DFT results

Task: estimate the r2SCAN+U result for tetragonal Sr2FeOsO6 in P4/mmm.
Answer: cell volume per atom 12 Å^3/atom

Task: estimate the PBEsol with the coupling to phonons result for cubic CuCd in Pm-3m.
Answer: electronic specific heat coefficient γ 1.59 mJ/(mol K²)

Task: estimate the HSE06 result for trigonal CaRe2O8 in P-3m1.
Answer: calculated energy gap 5.7 eV

Task: estimate the PBE result for monoclinic Ta4NbSi2B in Cc.
Answer: crystal density 12.14 g/cm^3, energy above the convex hull of competing phases 5 meV per atom, atomization energy per atom 7.52 eV atom⁻¹ and DOS at EF 0.19 per eV per atom

Q: What does r²SCAN give for K4Cu3O4 in Immm?
A: The crystal density is 2.37 g/cm^3, the energy above the convex hull of competing phases is 282 meV per atom and the atomization energy per atom is 3.27 eV atom⁻¹.

Task: estimate the HSE06 result for Pt4Si3P2S3 in R3.
Answer: ΔHf -0.8 eV atom⁻¹

Task: estimate the PBEsol+D3 result for a sheet of orthorhombic SnO in Pmn2_1 (layer count 2).
Answer: cleavage energy 0.6 J/m^2

Q: What does r2SCAN+rVV10 give for monoclinic Fe2PdS6 in P2_1/c?
A: The ΔHf is -0.4 eV atom⁻¹.